Calculated properties

Task: estimate the r2SCAN+rVV10 shifted to the HSE06 gap result for trigonal NpHgSrBr6 (P312).
Answer: no(589 nm) 1.94 and nc(589 nm) 1.89

Task: estimate the r2SCAN+rVV10 shifted to the HSE06 gap result for monoclinic Zn2PbCs2Se4 (C2/m).
Answer: n(589 nm) nearly ⊥ ab 2.58, real part of the refractive index for E ∥ b at 589 nm 2.68 and n(589 nm) at 5° from the a axis 2.72

Task: estimate the r2SCAN+rVV10 shifted to the HSE06 gap result for C10H12F6FeN4O6S2 (P-1).
Answer: refractive index at 589 nm at 35° to the c axis 1.47, refractive index at 589 nm for light polarized at 41° to b 1.55 and n(589 nm) at 50° from the a axis 1.57

Q: What does r2SCAN shifted to the HSE06 gap give for rhombohedral ZrH2Te (R3m)?
A: The no(589 nm) is 3.17 and the nc(589 nm) is 4.04.

Task: estimate the r2SCAN+rVV10 shifted to the HSE06 gap result for rhombohedral CaBa4S5 (R-3m).
Answer: no(589 nm) 2.21 and nc(589 nm) 2.22

Q: What does r2SCAN shifted to the HSE06 gap give for monoclinic V4MnS8 (C2/m)?
A: The n(589 nm) at 19° from the a axis is 3.09, the real part of the refractive index for E ∥ b at 589 nm is 3.63 and the refractive index at 589 nm at 25° to the c axis is 3.98.

Task: estimate the r2SCAN+rVV10 shifted to the HSE06 gap result for rhombohedral Bi2SrO4 (R-3m).
Answer: no(589 nm) 2.29 and nc(589 nm) 2.12

Q: What does r2SCAN+rVV10 shifted to the HSE06 gap give for tetragonal SnCs2IBr5 (I4mm)?
A: The no(589 nm) is 2.01 and the nc(589 nm) is 2.18.

Q: What does r2SCAN+rVV10 shifted to the HSE06 gap give for monoclinic In3YSe6 (P21/m)?
A: The refractive index at 589 nm at 20° to the c axis is 3.45, the real part of the refractive index for E ∥ b at 589 nm is 3.52 and the n(589 nm) at 42° from the a axis is 3.59.

Q: What does r2SCAN shifted to the HSE06 gap give for trigonal Cr2PdSrO8 (P-3)?
A: The no(589 nm) is 2.56 and the nc(589 nm) is 2.40.

Q: What does r2SCAN+rVV10 shifted to the HSE06 gap give for tetragonal Mg5TeSe4 (I-4m2)?
A: The no(589 nm) is 2.23 and the nc(589 nm) is 2.24.

Task: estimate the r2SCAN shifted to the HSE06 gap result for triclinic PbAg2P2O7 (P-1).
Answer: refractive index at 589 nm at 43° to the c axis 1.86, refractive index at 589 nm for light polarized at 46° to b 1.87 and n(589 nm) at 33° from the a axis 1.88